First-principles data

r2SCAN+rVV10 run on Sr₄P₂Te [Fd3̄m], temperature: 300 K finished: median MFP of heat-carrying phonons = 29 nm, thermal-conductivity-weighted median phonon group velocity = 1.8 km/s, median heat-carrier lifetime = 15 ps
DFT-r2SCAN run on rhombohedral perovskite AlBiO₃, temperature: 300 K finished: median MFP of heat-carrying phonons = 40 nm, thermal-conductivity-weighted median phonon group velocity = 3.0 km/s, median heat-carrier lifetime = 13 ps
DFT-r2SCAN run on LaTaO4 [P2/c], at 600 K finished: median MFP of heat-carrying phonons = 12 nm, thermal-conductivity-weighted median phonon group velocity = 2.7 km/s, median heat-carrier lifetime = 4.1 ps
r2SCAN+U run on chromium(III) tantalate [I4₁md], temperature: 600 K finished: median MFP of heat-carrying phonons = 34 nm, thermal-conductivity-weighted median phonon group velocity = 3.2 km/s, median heat-carrier lifetime = 8.5 ps
DFT-r2SCAN run on ZnMg₂Sb₂ [P3m1], temperature: 300 K finished: median MFP of heat-carrying phonons = 8.3 nm, thermal-conductivity-weighted median phonon group velocity = 2.0 km/s, median heat-carrier lifetime = 3.8 ps
r2SCAN+U run on trinickel tellurate [R3], temperature: 600 K finished: median MFP of heat-carrying phonons = 25 nm, thermal-conductivity-weighted median phonon group velocity = 3.5 km/s, median heat-carrier lifetime = 6.5 ps
r2SCAN+rVV10 run on InGdBa₂Se₅ [Cmc2₁], temperature: 300 K finished: median MFP of heat-carrying phonons = 23 nm, thermal-conductivity-weighted median phonon group velocity = 1.6 km/s, median heat-carrier lifetime = 14 ps
DFT-r2SCAN run on strontium yttrate [Cmcm], temperature: 600 K finished: median MFP of heat-carrying phonons = 11 nm, thermal-conductivity-weighted median phonon group velocity = 3.2 km/s, median heat-carrier lifetime = 3.0 ps
DFT-r2SCAN run on orthorhombic lead pyroantimonate [Ima2], temperature: 300 K finished: median MFP of heat-carrying phonons = 3.3 nm, thermal-conductivity-weighted median phonon group velocity = 1.7 km/s, median heat-carrier lifetime = 3.3 ps
DFT-r2SCAN run on RuY₆O₁₂ [R3̄], temperature: 300 K finished: median MFP of heat-carrying phonons = 31 nm, thermal-conductivity-weighted median phonon group velocity = 3.4 km/s, median heat-carrier lifetime = 7.8 ps
DFT-r2SCAN run on Al₅C₃N [P6₃mc], temperature: 300 K finished: median MFP of heat-carrying phonons = 45 nm, thermal-conductivity-weighted median phonon group velocity = 5.4 km/s, median heat-carrier lifetime = 9.0 ps
DFT-r2SCAN run on CdMg₄S₅ [I4̄m2], temperature: 300 K finished: median MFP of heat-carrying phonons = 38 nm, thermal-conductivity-weighted median phonon group velocity = 2.7 km/s, median heat-carrier lifetime = 15 ps
r2SCAN+U run on VScSbO₆ [C2/c], temperature: 600 K finished: median MFP of heat-carrying phonons = 17 nm, thermal-conductivity-weighted median phonon group velocity = 3.6 km/s, median heat-carrier lifetime = 3.3 ps
DFT-r2SCAN run on PtZn₂O₄ [P4₃22], temperature: 300 K finished: median MFP of heat-carrying phonons = 250 nm, thermal-conductivity-weighted median phonon group velocity = 2.8 km/s, median heat-carrier lifetime = 71 ps
r2SCAN+U run on rutile nickelous fluoride, temperature: 300 K finished: median MFP of heat-carrying phonons = 24 nm, thermal-conductivity-weighted median phonon group velocity = 3.0 km/s, median heat-carrier lifetime = 7.1 ps
r2SCAN+U run on VTiO₄ [Cm], temperature: 600 K finished: median MFP of heat-carrying phonons = 12 nm, thermal-conductivity-weighted median phonon group velocity = 3.8 km/s, median heat-carrier lifetime = 2.5 ps
r2SCAN+U run on ZrMnO₃ [R3c], temperature: 600 K finished: median MFP of heat-carrying phonons = 18 nm, thermal-conductivity-weighted median phonon group velocity = 3.4 km/s, median heat-carrier lifetime = 4.6 ps
r2SCAN+rVV10 run on ScAsS₃ [Pnma], temperature: 600 K finished: median MFP of heat-carrying phonons = 7.0 nm, thermal-conductivity-weighted median phonon group velocity = 2.2 km/s, median heat-carrier lifetime = 3.1 ps
DFT-r2SCAN run on BeGeAsP [Cc], at 600 K finished: median MFP of heat-carrying phonons = 160 nm, thermal-conductivity-weighted median phonon group velocity = 3.2 km/s, median heat-carrier lifetime = 46 ps
DFT-r2SCAN run on Sr₃SiP₄ [Pnma], temperature: 300 K finished: median MFP of heat-carrying phonons = 38 nm, thermal-conductivity-weighted median phonon group velocity = 2.6 km/s, median heat-carrier lifetime = 10 ps
DFT-r2SCAN run on T2-Al₂MgC₂, temperature: 600 K finished: median MFP of heat-carrying phonons = 9.6 nm, thermal-conductivity-weighted median phonon group velocity = 5.9 km/s, median heat-carrier lifetime = 1.6 ps
DFT-r2SCAN run on KPO₂NH [R3̄], temperature: 300 K finished: median MFP of heat-carrying phonons = 8.0 nm, thermal-conductivity-weighted median phonon group velocity = 2.6 km/s, median heat-carrier lifetime = 3.0 ps
DFT-r2SCAN run on IrScSrO₆ [P312], temperature: 600 K finished: median MFP of heat-carrying phonons = 8.6 nm, thermal-conductivity-weighted median phonon group velocity = 2.3 km/s, median heat-carrier lifetime = 3.6 ps
DFT-r2SCAN run on Ga8SbAs7 [F-43m], at 300 K finished: median MFP of heat-carrying phonons = 240 nm, thermal-conductivity-weighted median phonon group velocity = 2.5 km/s, median heat-carrier lifetime = 83 ps